Compound, Space group, Method, Result, measured
monoclinic C₁₂H₁₉N₃O₄, Pc, r2SCAN+rVV10, electron DOS effective mass 9.2 m_e; effective density of states for electrons at room temperature 7e+20 per cm³; energy distance from the lowest conduction band to the next 0.00 eV; mh 5.6 m_e; valence band DOS mass 6.9 m_e; NV (300 K) 4.6e+20 per cm³, -
monoclinic B₃Li₃O₉Pr₂, P2₁/c, r²SCAN, electron DOS effective mass 6.5 m_e; effective density of states for electrons at room temperature 4.2e+20 per cm³; energy distance from the lowest conduction band to the next 0.00 eV; mh 2.3 m_e; valence band DOS mass 5.3 m_e; NV (300 K) 3.1e+20 per cm³, -
monoclinic BaP₃, C2/m, r²SCAN, electron DOS effective mass 0.63 m_e; effective density of states for electrons at room temperature 1.3e+19 per cm³; energy distance from the lowest conduction band to the next 0.69 eV; mh 0.99 m_e; valence band DOS mass 1.9 m_e; NV (300 K) 6.5e+19 per cm³, -
monoclinic CrS₆ScY₂, P2₁/c, r²SCAN, electron DOS effective mass 3.8 m_e; effective density of states for electrons at room temperature 1.8e+20 per cm³; splitting between the lowest CB and the next like-spin CB 0.00 eV; mh 0.76 m_e; valence band DOS mass 1.1 m_e; NV (300 K) 3e+19 per cm³, -
tetragonal silver gallium diselenide (AgGaSe₂), P4̄m2, r2SCAN+rVV10, electron DOS effective mass 0.081 m_e; effective density of states for electrons at room temperature 5.8e+17 per cm³; energy distance from the lowest conduction band to the next 2.05 eV; mh 0.71 m_e; valence band DOS mass 1.7 m_e; NV (300 K) 5.7e+19 per cm³, -
C14H14ClNO6, P-1, r2SCAN+rVV10, electron DOS effective mass 7.1 m_e; effective density of states for electrons at room temperature 4.7e+20 per cm³; energy distance from the lowest conduction band to the next 0.01 eV; mh 16 m_e; valence band DOS mass 8.1 m_e; NV (300 K) 5.8e+20 per cm³, -
Li2RuF6, P42/mnm, r²SCAN, electron DOS effective mass 22 m_e; effective density of states for electrons at room temperature 2.6e+21 per cm³; splitting between the lowest CB and the next like-spin CB 0.00 eV; valence band DOS mass 23 m_e; NV (300 K) 2.8e+21 per cm³; separation of the two highest valence bands in the VBM spin channel 0.00 eV, -
triclinic AcCl₈Fe₂, P1̄, r2SCAN+U+rVV10, electron DOS effective mass 10 m_e; effective density of states for electrons at room temperature 8e+20 per cm³; splitting between the lowest CB and the next like-spin CB 0.00 eV; spin splitting between the conduction band edges 2.13 eV; mh 12 m_e; valence band DOS mass 7.4 m_e, -
rhombohedral Bi₆Ca₈Sr, R3̄, r2SCAN+rVV10, electron DOS effective mass 1.8 m_e; effective density of states for electrons at room temperature 6.2e+19 per cm³; energy distance from the lowest conduction band to the next 0.08 eV; mh 0.39 m_e; valence band DOS mass 0.73 m_e; NV (300 K) 1.6e+19 per cm³, -
trigonal AsBr₆CsSr, P312, r2SCAN+rVV10, electron DOS effective mass 2.6 m_e; effective density of states for electrons at room temperature 1e+20 per cm³; energy distance from the lowest conduction band to the next 0.17 eV; mh 15 m_e; valence band DOS mass 16 m_e; NV (300 K) 1.6e+21 per cm³, -
51R-silicon carbide, -, r²SCAN, electron DOS effective mass 1.0 m_e; effective density of states for electrons at room temperature 2.6e+19 per cm³; energy distance from the lowest conduction band to the next 0.23 eV; mh 1.6 m_e; valence band DOS mass 2.2 m_e; NV (300 K) 8.4e+19 per cm³, SiC (phase not stated): hole mass = 1 m_e (mean value)
trigonal Li₁₄Mn₂Se₉, P3̄, r²SCAN, electron DOS effective mass 1.4 m_e; effective density of states for electrons at room temperature 4.1e+19 per cm³; splitting between the lowest CB and the next like-spin CB 0.06 eV; mh 2.3 m_e; valence band DOS mass 4.2 m_e; NV (300 K) 2.1e+20 per cm³, -
tetragonal Au₂BaF₈, I422, r²SCAN, electron DOS effective mass 8.2 m_e; effective density of states for electrons at room temperature 5.9e+20 per cm³; energy distance from the lowest conduction band to the next 0.05 eV; mh 5.2 m_e; valence band DOS mass 6.9 m_e; NV (300 K) 4.5e+20 per cm³, -
orthorhombic Mg₂MnO₄, Cmmm, r2SCAN+U, electron DOS effective mass 3.5 m_e; effective density of states for electrons at room temperature 1.7e+20 per cm³; splitting between the lowest CB and the next like-spin CB 0.53 eV; mh 4.8 m_e; valence band DOS mass 10 m_e; NV (300 K) 8e+20 per cm³, -
C8H12N8O5, P-1, r2SCAN+rVV10, electron DOS effective mass 5.8 m_e; effective density of states for electrons at room temperature 3.5e+20 per cm³; energy distance from the lowest conduction band to the next 0.04 eV; mh 11 m_e; valence band DOS mass 9.9 m_e; NV (300 K) 7.8e+20 per cm³, -
monoclinic tetraarsenic pentasulfide (As₄S₅), P2₁/m, r2SCAN+rVV10, electron DOS effective mass 0.95 m_e; effective density of states for electrons at room temperature 2.3e+19 per cm³; energy distance from the lowest conduction band to the next 0.17 eV; mh 1.5 m_e; valence band DOS mass 2.9 m_e; NV (300 K) 1.3e+20 per cm³, -
Li2DyYS4, P2/m, r²SCAN, electron DOS effective mass 1.1 m_e; effective density of states for electrons at room temperature 2.9e+19 per cm³; energy distance from the lowest conduction band to the next 0.01 eV; mh 0.96 m_e; valence band DOS mass 2.7 m_e; NV (300 K) 1.1e+20 per cm³, -
tetragonal Cl₄F₂Rb₃Ti, I4/mmm, r2SCAN+U+rVV10, electron DOS effective mass 9.7 m_e; effective density of states for electrons at room temperature 7.6e+20 per cm³; splitting between the lowest CB and the next like-spin CB 0.00 eV; valence band DOS mass 18 m_e; NV (300 K) 1.9e+21 per cm³; separation of the two highest valence bands in the VBM spin channel 2.11 eV, -
rhombohedral BeBr₆GeRb₂, R3, r2SCAN+rVV10, electron DOS effective mass 0.48 m_e; effective density of states for electrons at room temperature 8.4e+18 per cm³; energy distance from the lowest conduction band to the next 1.29 eV; mh 2.2 m_e; valence band DOS mass 8.5 m_e; NV (300 K) 6.3e+20 per cm³, -
hexagonal Cl₁₈La₅Na₃, P6̄, r2SCAN+rVV10, electron DOS effective mass 16 m_e; effective density of states for electrons at room temperature 1.7e+21 per cm³; energy distance from the lowest conduction band to the next 0.02 eV; mh 8.1 m_e; valence band DOS mass 11 m_e; NV (300 K) 8.9e+20 per cm³, -
kosmochlor (CrNaO₆Si₂), -, r2SCAN+U, electron DOS effective mass 3.4 m_e; effective density of states for electrons at room temperature 1.5e+20 per cm³; splitting between the lowest CB and the next like-spin CB 0.00 eV; spin splitting between the conduction band edges 0.86 eV; mh 5.0 m_e; valence band DOS mass 4.5 m_e, -
tetragonal Cs₄FeSe₄, P4₂/nmc, r2SCAN+rVV10, electron DOS effective mass 2.3 m_e; effective density of states for electrons at room temperature 8.5e+19 per cm³; splitting between the lowest CB and the next like-spin CB 0.00 eV; spin splitting between the conduction band edges 1.20 eV; mh 2.3 m_e; valence band DOS mass 4.2 m_e, -
orthorhombic N₆SrTi₄, Cmcm, r²SCAN, electron DOS effective mass 2.6 m_e; effective density of states for electrons at room temperature 1e+20 per cm³; energy distance from the lowest conduction band to the next 0.00 eV; mh 1.3 m_e; valence band DOS mass 3.1 m_e; NV (300 K) 1.4e+20 per cm³, -
B8O, Pm, r²SCAN, electron DOS effective mass 0.79 m_e; effective density of states for electrons at room temperature 1.8e+19 per cm³; energy distance from the lowest conduction band to the next 1.40 eV; mh 0.54 m_e; valence band DOS mass 0.56 m_e; NV (300 K) 1e+19 per cm³, -
rhombohedral O₆Tl₆U, R3̄, r²SCAN, electron DOS effective mass 9.3 m_e; effective density of states for electrons at room temperature 7.1e+20 per cm³; energy distance from the lowest conduction band to the next 0.44 eV; mh 2.0 m_e; valence band DOS mass 8.2 m_e; NV (300 K) 5.8e+20 per cm³, -
TlZr2TaO8, Cmmm, r²SCAN, electron DOS effective mass 0.56 m_e; effective density of states for electrons at room temperature 1e+19 per cm³; energy distance from the lowest conduction band to the next 1.98 eV; mh 2.3 m_e; valence band DOS mass 2.2 m_e; NV (300 K) 8.1e+19 per cm³, -
orthorhombic As₃Ba₃Ga, Cmce, r2SCAN+rVV10, electron DOS effective mass 0.65 m_e; effective density of states for electrons at room temperature 1.3e+19 per cm³; energy distance from the lowest conduction band to the next 0.39 eV; mh 1.0 m_e; valence band DOS mass 2.2 m_e; NV (300 K) 7.9e+19 per cm³, -
Li4SeS, P4/mmm, r²SCAN, electron DOS effective mass 0.39 m_e; effective density of states for electrons at room temperature 6.2e+18 per cm³; energy distance from the lowest conduction band to the next 0.28 eV; mh 1.0 m_e; valence band DOS mass 2.6 m_e; NV (300 K) 1.1e+20 per cm³, -
tetragonal Cs₄Se₅U, I4, r2SCAN+rVV10, electron DOS effective mass 31 m_e; effective density of states for electrons at room temperature 4.2e+21 per cm³; energy distance from the lowest conduction band to the next 0.09 eV; mh 5.5 m_e; valence band DOS mass 4.7 m_e; NV (300 K) 2.5e+20 per cm³, -
triclinic Cl₇Na₃U, P1, r2SCAN+U, electron DOS effective mass 9.5 m_e; effective density of states for electrons at room temperature 7.4e+20 per cm³; splitting between the lowest CB and the next like-spin CB 0.20 eV; spin splitting between the conduction band edges 1.06 eV; mh 39 m_e; valence band DOS mass 11 m_e, -
Cs3TeSe, P-6, r2SCAN+rVV10, electron DOS effective mass 3.3 m_e; effective density of states for electrons at room temperature 1.5e+20 per cm³; energy distance from the lowest conduction band to the next 2.02 eV; mh 1.8 m_e; valence band DOS mass 3.6 m_e; NV (300 K) 1.7e+20 per cm³, -
trigonal CsF₆KPt, P3̄1c, r²SCAN, electron DOS effective mass 30 m_e; effective density of states for electrons at room temperature 4.1e+21 per cm³; energy distance from the lowest conduction band to the next 0.00 eV; valence band DOS mass 49 m_e; NV (300 K) 8.5e+21 per cm³; energy spacing of the two uppermost valence bands 0.00 eV, -